MoCo5 (space group No. 189) by r2SCAN → Mo 4d partial density of states at the Fermi level per eV per Mo atom 0.74, Co 3d partial density of states at the Fermi level per eV per Co atom 0.88
Ag2HgI4 (space group No. 111) by PET-OMAD-S (machine-learned potential) → Hill-averaged shear modulus GH 4.95 GPa, E_Hill 13.16 GPa, c11 15.79 GPa, c12 9.78 GPa, c13 12.19 GPa, c33 18.25 GPa